Formula	Symmetry	Method	Remark	Result
TiCrFe2Ir2Al2	P-4m2	DFT (PBEsol)	not the ground state	unit cell volume (Z = 1) 101.5 Å³; volume per atom 12.68 Å³
Li2TiSiO5 (lithium titanium silicate)	P4/nmm	r2SCAN meta-GGA	-	unit cell volume (Z = 2) 181.4 Å³; volume per atom 10.08 Å³
NaZn2Ta2F15	R-3c	r2SCAN meta-GGA	-	unit-cell volume (hexagonal axes, Z = 6) 1744 Å³
Pb2BiNbO6	Pmm2	r2SCAN+rVV10	-	volume of the conventional unit cell 165.7 Å³; number of atoms in the cell 10; volume per atom 16.57 Å³
HfAl3C3Si	R3m	r2SCAN meta-GGA	-	cell volume V (hexagonal axes, 24 atoms) 293.6 Å³; volume per atom 12.23 Å³
ordered Na0.5Li0.5AuBr2	P2/m	DFT (PBEsol)	-	volume of the conventional unit cell (8 atoms) 235.6 Å³
RbAuSeTe2	C2/c	MACE-MPA-0 (machine-learned potential)	-	conventional cell volume 743.3 Å³; number of atoms in the cell 20
Bi3AuSe2	Cmmm	r2SCAN+rVV10	-	cell volume (12 atoms) 323.0 Å³
SnSi2Ge3	Imm2	SevenNet-l3i5 (machine-learned potential)	-	unit-cell volume 288.1 Å³; number of atoms in the cell 12
ZrGeO4 (zirconium germanate)	I4_1/a	vdW-DF-cx	-	cell volume V 251.0 Å³; number of atoms in the cell 24; volume per atom 10.46 Å³
Zr2SeTe3	P3m1	rVV10	-	unit cell volume 363.9 Å³; number of formula units Z 2; volume per atom 30.32 Å³
KHgAs	P6_3/mmc	r2SCAN+rVV10	-	unit cell volume 173.8 Å³; number of atoms in the cell 6
NbW2AlN4	P3m1	DFT (PBEsol)	-	unit cell volume 92.88 Å³; number of atoms in the cell 8
Ta6MoW4Ru	Imm2	MACE-MPA-0 (machine-learned potential)	-	cell volume V (24 atoms) 404.7 Å³
CdRhF6	R-3	SevenNet-l3i5 (machine-learned potential)	-	volume of the unit cell (hexagonal axes) 352.6 Å³; number of formula units Z 3
Sc2WC2	C2/c	r2SCAN meta-GGA	-	unit cell volume 279.8 Å³; number of formula units Z 4